DFT results

Crystal; Space group; Functional; Remark; Volume of the conventional unit cell (hexagonal axes) [Å³]; Number of formula units Z
MnZnSe2; R-3m; optPBE-vdW; not the ground state; 241.2; 3